Calculated properties

When Ca3 Ga1 N3 [P4/mmm, No. 123] is calculated with HSEsol, the volume of the unit cell is 111.7 Å³ and the number of atoms in the cell is 7.